Simulation summary

compound  space group  method  result
SiGe  P63/mmc  GFN1-xTB (tight binding)  conventional cell volume 74.30 Å³; number of formula units Z 2
SnAlLiF8  P-1, no. 2  r2SCAN meta-GGA  conventional cell volume (11 atoms) 158.0 Å³
AuRb2Cs2I2Br  Cmmm, no. 65  PET-MAD-S 1.6+D3(BJ) (machine-learned potential)  conventional cell volume 776.4 Å³; number of formula units Z 2
ZnLi2O2  P-3m1, no. 164  r2SCAN meta-GGA  conventional cell volume 42.90 Å³; number of atoms in the cell 5